Calculated properties

Ca₃SbP in Pnma, orthorhombic / r2SCAN+rVV10 and r2SCAN / average longitudinal optical (LO) phonon energy: 23 meV
CuNbF6 in R-3, (11-26) surface / r2SCAN+rVV10 / specific surface energy: 0.33 J/m²
ordered Hg₀.₂₅Cd₀.₇₅Te in P-43m, cubic / r2SCAN+rVV10 / computed minimum direct band gap: 0.71 eV / computed band gap with SOC: 0.45 eV; vs experimental value: Hg0.25Cd0.75Te (alloy, F-43m): optical gap 1.03 eV (film, electrodeposited, annealed at 300 C, optical absorption)
ScNbB3 in Cmcm, (001) surface, 6.2 Å film / PET-MAD-S 1.6 (machine-learned potential) / specific surface energy: 3.35 J/m²
Rb₆I₅Cl in C2/m, monoclinic / r2SCAN+rVV10 / Cl-site V_zz: 0.174 ×10²¹ V/m² / (V_xx − V_yy)/V_zz at the Cl site: 0.25 / magnitude of e²qQ/h at the Cl site: 0.344 MHz / highest zero-field quadrupole resonance frequency of the Cl nuclei: 0.174 MHz
MoTl₂RbCl₈ in P2/m, monoclinic / r2SCAN+U+rVV10 shifted to the HSE06 gap / refractive index n_c at 589 nm: 1.14 / refractive index n at 589 nm for polarisation normal to (100): 2.25 / real part of the refractive index for E ∥ b at 589 nm: 2.54
Ru3PdAl4 in Pmmm, neutral Ru-on-Al antisite (next to 6 Al and 8 Ru), 32-atom cell / PBEsol / D(E) averaged from about 0.4 eV below to about 0.4 eV above E_F: 0.560 states/eV per atom
Zn₃Au₄Pd in I4/mmm, tetragonal / r²SCAN / reflectance (λ = 450 nm): 55 % / reflectance (λ = 550 nm): 64 % / reflectance (λ = 633 nm): 76 % / reflectance (λ = 650 nm): 77 %
Pr3Si2S8Br in C2/c / r²SCAN (remark: 4f moments left out) / net magnetization: 0.00 μB per atom
C₆H₁₂Cl₂MnN₄O₂ in P2₁/c, monoclinic / r2SCAN+rVV10 / ⟨μ_spin(Mn)⟩ including induced moments: 5 μB
ordered Cd₀.₄Zn₀.₆Te in I-4m2, tetragonal / rVV10 / hole conductivity effective mass (directional harmonic mean): 0.118 m0
ordered SrAuAs₀.₅P₀.₅ in Amm2, orthorhombic / PBEsol / volume per atom: 24.6 Å³/atom
Rb3TbY2S6 in C2/m / r2SCAN+rVV10 / splitting of the top two valence bands: 0.00 eV
Y₁₀Sb₃Se₇ in C2/m, monoclinic / r2SCAN+rVV10 / average QTAIM charge of Y: 1.71 e / average QTAIM charge of Sb: -1.90 e / average QTAIM charge of Se: -1.62 e
Hf2Ru2SiGe3 in Amm2 / mBEEF / D(E) averaged from about 0.2 eV below to about 0.2 eV above E_F: 0.291 states/eV per atom
Sr5MgS6 in C2/m / r²SCAN (remark: without LO-TO splitting) / highest-frequency Γ mode without LO–TO splitting: 266 cm⁻¹
Al₃CuMg in Pnma, orthorhombic / r²SCAN / spectral width of the indefinite-permittivity range: 0.00 eV / average interband ε₂ between 800 and 2500 nm: 62
amorphous HfSiO₄ covered by Pb / r2SCAN with HSE06 band edges (remark: a learned potential made the glass; doubtful) / Schottky barrier Φ_p: 4.57 eV
RbIn2TiI6 in P1 / r2SCAN+U+rVV10 / m_e*: 8.40 m0
In₅LaCa₄ in P4/mmm, tetragonal / r²SCAN / average QTAIM charge of Ca: 1.31 e / average QTAIM charge of La: 1.17 e / average QTAIM charge of In: -1.28 e
PaPtRbTe₃ in Cmcm, orthorhombic / r2SCAN+rVV10 / net magnetization: 0.00 μB per atom
PtCo₃Sc₂ in P6₃/mmc, hexagonal / r²SCAN / saturation magnetisation μ_0M_s: 0.46 T / spin polarisation at the Fermi level: -29 %
K2S3 in Cmc21 / r2SCAN+rVV10 / incompressibility: 22 GPa
CdZr₂ in I4/mmm, tetragonal / r²SCAN / resistivity ρ_a at room temperature: 37 μΩ-cm / ρ_c(300 K): 43 μΩ-cm
TaH₆C₂O₂Br₃ in P-1, triclinic / r2SCAN+rVV10 shifted to the HSE06 gap / photon energy hν at the 1 per micron onset of direct absorption: 3.63 eV / computed optical absorption onset relative to E_g: 0.06 eV / photon energy hν at the 10 per micron onset of direct absorption: 3.66 eV / 589 nm absorption coefficient due to k-conserving transitions: 0.00 per μm / photovoltaic efficiency limit of a 0.5 μm film from direct optical transitions: 0.8 %
BaTe4O9 in C2/c / HSE06 / computed bandgap energy: 4.30 eV
Ru₃Ti₂O₁₀ in Cmmm, orthorhombic / r²SCAN / max. atomic moment: 0.90 μB / saturation magnetisation μ_0M_s: 0.00 T / magnitude of the spin polarization at the Fermi level: 1 %
Be₂MgAs₂ in P-3m1, trigonal, conduction-band electrons / r2SCAN+SOC (remark: The undoped crystal's own electrons and holes change the coefficient by 10 μV/K or more up to 10¹⁸ per cm³ at 900 K, and the second set's often at heavier doping and lower temperature too. Those values hang on the gap, and on giving electrons and holes the same relaxation time. r2SCAN usually makes a gap too narrow. HSE06 gives these bands a gap of 0.84 eV) / maximum PF/τ at 600 K with a Seebeck coefficient of at least 100 μV/K in magnitude: 14 ×10¹⁰ W/(m K² s) / maximum PF/τ at 900 K with a Seebeck coefficient of at least 100 μV/K in magnitude: 27 ×10¹⁰ W/(m K² s)
Al₃ZnPt₂ in Pmc2₁, orthorhombic / r²SCAN / incompressibility: 142 GPa
GaIr₄Zr₂Si₃ in P-4m2, tetragonal / r²SCAN / Zr-4d N(E_F) per eV per Zr atom: 1.14 / Ir-5d N(E_F) per eV per Ir atom: 0.34 / Ga-4s N(E_F) per eV per Ga atom: 0.044 / Ga-4p N(E_F) per eV per Ga atom: 0.31 / Si-3p N(E_F) per eV per Si atom: 0.18
As₂TeSe₂ in C2/m, monoclinic, at 300 kelvin / r2SCAN+rVV10 / κ-weighted median phonon group velocity for transport along the least conductive direction: 1.1 km/s / median relaxation time τ of the heat carriers in the most thermally resistive direction: 19 ps
Mg₂₃Ce₆P in Fm-3m, cubic / r²SCAN / unscreened plasma frequency: 1.98 eV / rms band velocity at the Fermi level: 2.64 ×10⁵ m/s / product of electrical resistivity ρ and carrier mean free path λ: 38.5 ×10⁻¹⁶ Ω m² / transport spin polarization: -5 %